Computed values

Task: estimate the PBEsol on HSE06 bands with spin–orbit coupling result for hawleyite (cadmium sulfide) (biaxially strained by -0.75% in the (111) plane).
Answer: mean mobility of electrons over crystal directions at 300 K 386.0 cm²/(V s), directionally averaged electron mobility in the plane of the applied strain at T = 300 K 380.6 cm²/(V s), μ$_n$ (300 K, normal to strain plane) 396.9 cm²/(V s), 300 K hole mobility μ$_p$, avg. over crystal directions 31.91 cm²/(V s), average hole mobility in the strained plane at 300 K 37.34 cm²/(V s) and mobility of holes along the normal to the strained plane at T = 300 K 21.06 cm²/(V s)
Experiment gives unstrained CdS (P63mc) a hole mobility of 0.005 m²/(V s) (300 K, pure). Experiment gives unstrained CdS (sphalerite, F-43m) an electron mobility of 20 cm²/(V s).

Q: What does PBEsol on HSE06 bands with spin–orbit coupling give for Mg2STe (P-4m2)?
A: The mean mobility of electrons over crystal directions at 300 K is 215.4 cm²/(V s), the μ$_n$ (⊥ c, T = 300 K) is 200.1 cm²/(V s), the electron mobility along the c axis at 300 K is 246.2 cm²/(V s), the 300 K hole mobility μ$_p$, avg. over crystal directions is 41.58 cm²/(V s), the mobility of holes parallel to the basal plane at T = 300 K is 54.38 cm²/(V s) and the c-axis hole mobility at 300 K is 15.97 cm²/(V s).

Q: What does PBEsol on HSE06 bands with spin–orbit coupling give for boron nitride (F-43m) (+2.4% [001] uniaxial strain)?
A: The mean mobility of electrons over crystal directions at 300 K is 1038 cm²/(V s), the electron mobility μ$_e$ in the loading direction at T = 300 K is 1319 cm²/(V s), the average μ$_e$ perpendicular to the stress direction at T = 300 K is 897.5 cm²/(V s), the 300 K hole mobility μ$_p$, avg. over crystal directions is 445.2 cm²/(V s), the hole mobility parallel to the applied stress at 300 K is 483.8 cm²/(V s) and the average μ$_h$ normal to the stress axis at 300 K is 426.0 cm²/(V s).
In the lab, BN (cubic, F-43m) shows a hole mobility of 500 cm²/(V s) (300 K, p-type, acceptor concentration 5e18 cm-3). In the lab, unstrained BN (cubic, F-43m) shows an electron mobility of 200 cm²/(V s) (300 K).

Q: What does PBEsol on HSE06 bands with spin–orbit coupling give for AlBN$_2$ (P3m1) (biaxially strained by +1.2% in the (10-10) plane)?
A: The mean mobility of electrons over crystal directions at 300 K is 116.3 cm²/(V s), the directionally averaged electron mobility in the plane of the applied strain at T = 300 K is 132.0 cm²/(V s) and the μ$_n$ (300 K, normal to strain plane) is 84.85 cm²/(V s).

Q: What does PBEsol on HSE06 bands with spin–orbit coupling give for potassium telluride (Fm-3m) (biaxially strained by -2% in the (001) plane)?
A: The mean mobility of electrons over crystal directions at 300 K is 70.83 cm²/(V s), the directionally averaged electron mobility in the plane of the applied strain at T = 300 K is 70.71 cm²/(V s) and the μ$_n$ (300 K, normal to strain plane) is 71.08 cm²/(V s).

Task: estimate the PBEsol on HSE06 bands with spin–orbit coupling result for ordered Mg$_{0.5}$Zn$_{0.5}$Te (P-4m2) (biaxially strained by -4.5% in the (001) plane).
Answer: mean mobility of electrons over crystal directions at 300 K 680.6 cm²/(V s), directionally averaged electron mobility in the plane of the applied strain at T = 300 K 680.3 cm²/(V s), μ$_n$ (300 K, normal to strain plane) 681.1 cm²/(V s), 300 K hole mobility μ$_p$, avg. over crystal directions 171.5 cm²/(V s), average hole mobility in the strained plane at 300 K 205.3 cm²/(V s) and mobility of holes along the normal to the strained plane at T = 300 K 103.9 cm²/(V s)

Q: What does PBEsol on HSE06 bands with spin–orbit coupling give for MgZnO2 (P3m1) (+1.5% biaxial strain in the (0001) plane)?
A: The mean mobility of electrons over crystal directions at 300 K is 168.6 cm²/(V s), the directionally averaged electron mobility in the plane of the applied strain at T = 300 K is 196.4 cm²/(V s) and the μ$_n$ (300 K, normal to strain plane) is 112.9 cm²/(V s).

Task: estimate the PBEsol on HSE06 bands with spin–orbit coupling result for AlSrSiH (P3m1) (biaxially strained by -2.25% in the (0001) plane).
Answer: mean mobility of electrons over crystal directions at 300 K 142.6 cm²/(V s), directionally averaged electron mobility in the plane of the applied strain at T = 300 K 194.7 cm²/(V s), 300 K hole mobility μ$_p$, avg. over crystal directions 181.3 cm²/(V s), average hole mobility in the strained plane at 300 K 198.6 cm²/(V s) and mobility of holes along the normal to the strained plane at T = 300 K 146.9 cm²/(V s)

Task: estimate the PBEsol on HSE06 bands with spin–orbit coupling result for ZnSiN2 (R-3m) (remark: doubtful).
Answer: mean mobility of electrons over crystal directions at 300 K 141.5 cm²/(V s), μ$_n$ (⊥ c, T = 300 K) 137.2 cm²/(V s), electron mobility along the c axis at 300 K 150.1 cm²/(V s), directionally averaged electron mobility in the plane of the applied strain at T = 300 K 143.7 cm²/(V s), μ$_n$ (300 K, normal to strain plane) 137.2 cm²/(V s) and 300 K hole mobility μ$_p$, avg. over crystal directions 57.96 cm²/(V s)

Task: estimate the PBEsol on HSE06 bands with spin–orbit coupling result for germanium carbide (R-3m) (biaxially strained by -1.2% in the (0001) plane).
Answer: mean mobility of electrons over crystal directions at 300 K 540.4 cm²/(V s) and directionally averaged electron mobility in the plane of the applied strain at T = 300 K 458.3 cm²/(V s)

Task: estimate the PBEsol on HSE06 bands with spin–orbit coupling result for rock-salt calcium sulfide.
Answer: mean mobility of electrons over crystal directions at 300 K 79.91 cm²/(V s), electron mobility μ$_e$ in the loading direction at T = 300 K 79.91 cm²/(V s) and average μ$_e$ perpendicular to the stress direction at T = 300 K 79.91 cm²/(V s)

Q: What does PBEsol on HSE06 bands with spin–orbit coupling give for Janus SnSSe (P3m1) (+2% biaxial strain in the (0001) plane)?
A: The mean mobility of electrons over crystal directions at 300 K is 97.58 cm²/(V s), the directionally averaged electron mobility in the plane of the applied strain at T = 300 K is 92.48 cm²/(V s), the μ$_n$ (300 K, normal to strain plane) is 107.8 cm²/(V s), the 300 K hole mobility μ$_p$, avg. over crystal directions is 41.02 cm²/(V s), the average hole mobility in the strained plane at 300 K is 18.65 cm²/(V s) and the mobility of holes along the normal to the strained plane at T = 300 K is 85.77 cm²/(V s).

Task: estimate the PBEsol on HSE06 bands with spin–orbit coupling result for GaBP$_2$ (P-4m2).
Answer: mean mobility of electrons over crystal directions at 300 K 1191 cm²/(V s), electron mobility along the c axis at 300 K 1795 cm²/(V s), μ$_n$ (300 K, normal to strain plane) 1795 cm²/(V s), 300 K hole mobility μ$_p$, avg. over crystal directions 640.2 cm²/(V s), mobility of holes parallel to the basal plane at T = 300 K 594.3 cm²/(V s) and average hole mobility in the strained plane at 300 K 594.3 cm²/(V s)

Q: What does PBEsol on HSE06 bands with spin–orbit coupling give for wurtzite zinc sulfide (biaxially strained by -1% in the (0001) plane)?
A: The mean mobility of electrons over crystal directions at 300 K is 474.3 cm²/(V s), the directionally averaged electron mobility in the plane of the applied strain at T = 300 K is 458.9 cm²/(V s), the μ$_n$ (300 K, normal to strain plane) is 505.2 cm²/(V s), the 300 K hole mobility μ$_p$, avg. over crystal directions is 45.52 cm²/(V s), the average hole mobility in the strained plane at 300 K is 52.07 cm²/(V s) and the mobility of holes along the normal to the strained plane at T = 300 K is 32.43 cm²/(V s).
When unstrained ZnS (cubic, F-43m) is measured, the hole mobility is 0.001 m²/(V s) (298 K). When unstrained ZnS (sphalerite, F-43m) is measured, the electron mobility is 180 cm²/(V s) (298 K).

Task: estimate the PBEsol on HSE06 bands with spin–orbit coupling result for NaInO2 (R-3m) (-0.75% uniaxial strain along [0001]).
Answer: mean mobility of electrons over crystal directions at 300 K 195.2 cm²/(V s), electron mobility μ$_e$ in the loading direction at T = 300 K 154.6 cm²/(V s) and average μ$_e$ perpendicular to the stress direction at T = 300 K 215.5 cm²/(V s)

Task: estimate the PBEsol on HSE06 bands with spin–orbit coupling result for TiSi$_2$C$_3$ (I-4m2) (biaxially strained by +1% in the (001) plane).
Answer: mean mobility of electrons over crystal directions at 300 K 77.78 cm²/(V s) and directionally averaged electron mobility in the plane of the applied strain at T = 300 K 113.0 cm²/(V s)